According to r²SCAN+rVV10, C$_{7}$H$_{5}$NO$_{4}$ (P-1) has a nearest-neighbour H–O distance of 1.01 Å, a nearest-neighbour C–H distance of 1.08 Å, a nearest-neighbour O–N distance of 1.22 Å, a nearest-neighbour C–O distance of 1.23 Å and a NN C–C separation of 1.38 Å.

At the HSE06 hybrid DFT level, Cs$_{2}$Fe$_{2}$Br$_{7}$ (Cm) shows a magnitude of the largest Fe magnetic moment within atomic spheres of 3.91 μB and a magnitude of the largest Br magnetic moment within atomic spheres of 0.14 μB.

According to r²SCAN+rVV10, C12H12ClFN2O3 (P-1) has an energy spacing of the two uppermost valence bands of 0.00 eV.

At the r2SCAN meta-GGA level, a neutral B monovacancy ($\mathrm{V_{B}}$) in Hf$_{3}$B$_{2}$Bi (P6$_{3}$/mmc) (periodic cell with 36 atoms) shows a mean density of states in a window of roughly ±0.4 eV centred on E$_{F}$ of 0.332 states/eV per atom.

At the r²SCAN with HSE06 band edges level, a Ga self-interstitial ($\mathrm{Ga_{i}}$) in Ba$_{2}$Ga$_{6}$O$_{11}$ (Pnnm) (defect formation energy minimized over growth conditions) shows an E$_{form}$ at the VBM (q = +3) of -6.23 eV, an E$_{form}$ at the VBM (q = +2) of -3.06 eV, an E$_{form}$ at the VBM (q = 0) of 3.24 eV and an E$_{form}$ at the VBM (q = -1) of 8.09 eV.

At the r2SCAN meta-GGA level, Mg$_{2}$Rh$_{2}$Ga$_{3}$ (C2/m) shows a lightness (L*) of 77, an a* of -2, a yellowness (b*) of 3 and a CIELAB chroma C* of 4.

At the HSE06+D3(BJ) level, Cu$_{2}$SiGeO$_{6}$ (Pmm2) shows a calculated energy gap of 0.00 eV.

At the r²SCAN + spin-orbit coupling level, electrons in CaCN2 (R-3m) shows a maximum S²σ/τ at 300 K of 7.0 ×10¹⁰ W/(m K² s), a maximum S²σ/τ at 600 K of 24 ×10¹⁰ W/(m K² s) and a maximum S²σ/τ at 900 K of 47 ×10¹⁰ W/(m K² s).

According to r²SCAN+rVV10, Y$_{2}$N (R-3m) has a net spin moment of 0.00 μ_B/atom.

At the r2SCAN meta-GGA level, CaNi5Ga2 (Immm) shows an ε″ (interband, 3 eV) of 9.4 and an ε″ (interband, 5 eV) of 5.1.

According to r2SCAN meta-GGA, W$_{7}$Ge$_{3}$ (P4$_{2}$/m) has a net spin moment of 0.00 μ_B/atom.

At the r2SCAN meta-GGA level, a (001) slab of Sc$_{3}$CuAl$_{7}$Ge (Pmmm) shows a γ$_{surf}$ of 1.40 J m⁻².

At the r2SCAN meta-GGA level, Y$_{4}$Ni$_{3}$Cu (Pmm2) shows a C44 of 34.3 GPa, a C55 of 26.8 GPa and a C66 of 24.4 GPa.

According to r²SCAN shifted to the HSE06 gap, BaCaSiO$_{4}$ (P2$_{1}$/m) has a long-wavelength refractive index of 1.72, an electronic dielectric constant of 2.97, a real part of the complex refractive index at 589 nm of 1.74, a birefringence Δn at long wavelengths of 0.037, a birefringence (λ = 589 nm) of 0.039 and an Abbe number (ν$_{d}$) of 56.

According to HSE06 + spin-orbit coupling, positive charge carriers (holes) in CaGaB$_{3}$O$_{7}$ (Cmme) has a maximum S²σ/τ at 300 K of 21 ×10¹⁰ W/(m K² s), a maximum S²σ/τ at 600 K of 34 ×10¹⁰ W/(m K² s) and a maximum S²σ/τ at 900 K of 37 ×10¹⁰ W/(m K² s).

According to r²SCAN+U, MnIn$_{2}$VCl$_{6}$ (P-1) has an energy above hull (E$_{hull}$) of 31 meV per atom and a density of 3.67 g/cm³.